compound & space group & system & theory & result \\
\hline
rhombohedral PdMn$_{3}$O$_{8}$ & #166 & absolute temperature 300 K & r²SCAN+U+rVV10 & median free path ℓ of the phonons that carry heat 120 nm; median phonon group velocity (heat-carrying modes) 4.5 km/s; median relaxation time τ of the heat carriers 23 ps \\
cubic Ag$_{4}$PdCa & #216 & - & DFT-r2SCAN & R(450 nm) 47 %; R(550 nm) 61 %; R(633 nm) 66 %; R(650 nm) 68 % \\